First-principles data

Crystal & Space group & Theory & Result \\
\hline
La$_{3}$SbO$_{3}$ & C2/m & r2SCAN shifted to the HSE06 gap & refractive index n$_{b}$ at 589 nm 2.28; refractive index for 589 nm light polarised at an angle of 12° to the a-axis 3.02; refractive index at 589 nm at 40° to the c axis 3.46 \\
Ac$_{2}$CeRb$_{2}$O$_{6}$ & C2/m & r2SCAN shifted to the HSE06 gap & index of refraction at 589 nm almost perpendicular to the ab-plane 1.73; refractive index for 589 nm light polarised at an angle of 3° to the a-axis 1.87; refractive index n$_{b}$ at 589 nm 1.87 \\
K3AcNp2Te6 & C2/m & r2SCAN+rVV10 shifted to the HSE06 gap & index of refraction at 589 nm almost perpendicular to the ab-plane 2.45; refractive index for 589 nm light polarised at an angle of 5° to the a-axis 2.81; refractive index n$_{b}$ at 589 nm 3.21 \\
Ga$_{2}$TeSe$_{4}$ & I4/m & r2SCAN+rVV10 shifted to the HSE06 gap & ordinary-ray index of refraction at a wavelength of 589 nm 3.84; refractive index at 589 nm for light polarized along c 2.86 \\